First-principles data

r2SCAN+U run on Li₂CoCrO₄ (R3̄m, no. 166) finished: spin-spiral energy gain over the lowest collinear state = 1.7 meV per magnetic atom, spin-spiral twist rate q = 421 ° per nm, pitch length of the magnetic spiral = 9 Å, deviation from collinearity of the nearest mutually rotated spins in the spin spiral = 60 degrees